Simulation summary

Within derived from r2SCAN and from Eliashberg theory (on PBEsol's linear response), Zr₆OsPb₂ (space group P6̄2m, hexagonal) is found to have a thermodynamic critical magnetic field at 0 K of 135 mT.